Q: What does r²SCAN+U give for BaNi(SeO4)2 in R-3 (300 K)?
A: The lattice thermal conductivity κL is 2.7 W/mK, the isotopically pure κph is 2.7 W/mK, the lattice thermal conductivity κL for 100 nm grains is 2.2 W/mK, the phononic thermal diffusivity is 1.2 mm²/s, the ρc_v is 2.26 MJ/(m³ K) and the heat-capacity-weighted anharmonic linewidth (% of frequency) is 2.3.